r²SCAN predicts that Sn5S2Te3 (R-3m) has a cell volume V (hexagonal axes) of 868.8 Å³ and a number of formula units Z of 3. HSE gives ordered CsBr0.75I0.25 (Cmmm, #65) a cell volume V (16 atoms) of 835.1 Å³ and a volume per atom of 52.20 Å³. LDA predicts that Ga2AlSbAs2 (C2, #5) has a cell volume V of 576.9 Å³, a number of formula units Z of 4 and a volume per atom of 24.04 Å³. PBE+D3(BJ) predicts that Sb2S3 (R-3m) has a cell volume V (hexagonal axes, Z = 3) of 354.7 Å³. LDA gives hexagonal HfB2 a cell volume V of 28.58 Å³, a number of formula units Z of 1 and a volume per atom of 9.528 Å³. r²SCAN gives La3MoO6 (R-3, #148) a cell volume V (hexagonal axes) of 977.4 Å³ and a number of formula units Z of 6. r²SCAN predicts that LaZn5 (P6/mmm, #191) has a cell volume V of 106.9 Å³, a number of formula units Z of 1 and a volume per atom of 17.82 Å³. r²SCAN predicts that Cs2KIn3F12 (R-3m, #166) has a cell volume V (hexagonal axes, Z = 3) of 1040 Å³. HSE gives CaLaSi2 (Amm2) a cell volume V (8 atoms) of 196.6 Å³. r²SCAN gives Tb3Au5Zn6 (Immm, #71) a cell volume V (Z = 2) of 522.2 Å³. HSE06+D3(BJ) gives Al2Sn4O11 (P-1, #2) a cell volume V of 207.4 Å³ and a number of formula units Z of 1. AM05 predicts that InGa5As6 (P31m) has a cell volume V of 283.3 Å³ and a number of atoms in the cell of 12.